At the r2SCAN+rVV10 level, Cs₃Na₂LaCl₉ in P-3m1 shows a magnetic moment of 0.07 Bohr magnetons per atom. At the HSE06+D3 level, TeF4 in P212121 shows a magnetic moment of 0.00 Bohr magnetons per atom. According to r2SCAN+rVV10, Tm₃P₂ in P-3m1 (remark: 4f moments left out) has a magnetic moment of 0.00 Bohr magnetons per atom. According to r2SCAN+U, CsTi₃F₉ in C2/m has a magnetic moment of 0.31 Bohr magnetons per atom.